Task: estimate the r²SCAN result for intermetallic Y2ZnGa2 (space group C2/m).
Answer: elastic constant (C11) 138 GPa, elastic constant (C12) 50.6 GPa, elastic constant (C13) 35.2 GPa, elastic constant (C22) 147 GPa, elastic constant (C23) 45.8 GPa and elastic constant (C33) 150 GPa

Task: estimate the r²SCAN result for Sr2AlSn3 (space group Cm).
Answer: elastic constant (C46) -8.1 GPa

Task: estimate the r²SCAN result for copper zirconium fluoride (CuZrF6) (space group P-1).
Answer: elastic constant (C44) 27.5 GPa, elastic constant (C55) 27.5 GPa, elastic constant (C66) 20.6 GPa, elastic constant (C14) 14.8 GPa, elastic constant (C15) 2.5 GPa and elastic constant (C16) 3.8 GPa

Task: estimate the r²SCAN result for intermetallic LaYNi10 (space group Pmmm).
Answer: elastic constant (C44) 58.4 GPa, elastic constant (C55) 71.7 GPa and elastic constant (C66) 72.2 GPa

Task: estimate the r²SCAN result for Rh4ZnGa3 (space group R-3m).
Answer: elastic constant (C11) 340 GPa, elastic constant (C12) 150 GPa, elastic constant (C13) 144 GPa, elastic constant (C33) 344 GPa, elastic constant (C44) 91.7 GPa and elastic constant (C14) -5.4 GPa

Task: estimate the r²SCAN result for intermetallic Sr2PdGa3 (space group P-6m2).
Answer: elastic constant (C11) 102 GPa, elastic constant (C12) 44.5 GPa, elastic constant (C13) 35.1 GPa, elastic constant (C33) 52.6 GPa and elastic constant (C44) 24.6 GPa

Task: estimate the r²SCAN result for Cu2MnGaSe4 (space group I-42m).
Answer: elastic constant (C11) 80.9 GPa, elastic constant (C12) 60.7 GPa, elastic constant (C13) 55.7 GPa, elastic constant (C33) 80.4 GPa, elastic constant (C44) 26.5 GPa and elastic constant (C66) 27.2 GPa

Task: estimate the r²SCAN result for barium titanium oxide (Ba3Ti2O7) (space group Fmm2).
Answer: elastic constant (C11) 219 GPa, elastic constant (C12) 76.0 GPa, elastic constant (C13) 9.5 GPa, elastic constant (C22) 204 GPa, elastic constant (C23) 74.1 GPa and elastic constant (C33) 186 GPa

Q: What does r2SCAN+rVV10 give for Sr2ZnSb2 (space group Ibam)?
A: The elastic constant (C44) is 17.5 GPa, the elastic constant (C55) is 25.0 GPa and the elastic constant (C66) is 21.4 GPa.

Task: estimate the r2SCAN+rVV10 result for intermetallic La5Bi3 (space group P6_3/mcm).
Answer: elastic constant (C11) 101 GPa, elastic constant (C12) 46.4 GPa, elastic constant (C13) 27.2 GPa, elastic constant (C33) 90.3 GPa and elastic constant (C44) 26.2 GPa

Task: estimate the r²SCAN result for SrMg3Ag2 (space group P6/mmm).
Answer: elastic constant (C11) 62.2 GPa, elastic constant (C12) 24.6 GPa, elastic constant (C13) 35.2 GPa, elastic constant (C33) 79.0 GPa and elastic constant (C44) 25.8 GPa

Task: estimate the r²SCAN result for VCoP (space group Pnma).
Answer: elastic constant (C44) 148 GPa, elastic constant (C55) 155 GPa and elastic constant (C66) 161 GPa

Q: What does r²SCAN give for Mg2As2O5 (space group P-1)?
A: The elastic constant (C45) is -3.5 GPa, the elastic constant (C46) is -0.8 GPa and the elastic constant (C56) is -5.9 GPa.

Q: What does r²SCAN give for intermetallic YMg2Au2Zn2 (space group R-3m)?
A: The elastic constant (C11) is 150 GPa, the elastic constant (C12) is 82.3 GPa, the elastic constant (C13) is 53.5 GPa, the elastic constant (C33) is 81.8 GPa, the elastic constant (C44) is 26.7 GPa and the elastic constant (C14) is 1.2 GPa.

Q: What does r2SCAN+rVV10 give for yttrium scandium telluride (YSc6Te8) (space group Fm-3m)?
A: The elastic constant (C11) is 146 GPa, the elastic constant (C12) is 18.6 GPa and the elastic constant (C44) is 26.6 GPa.

Task: estimate the r²SCAN result for Sr2Sc2(B2O5)(BO3)2 (space group P-1).
Answer: elastic constant (C44) 41.5 GPa, elastic constant (C55) 62.4 GPa, elastic constant (C66) 67.4 GPa, elastic constant (C14) 14.4 GPa, elastic constant (C15) -32.9 GPa and elastic constant (C16) 11.6 GPa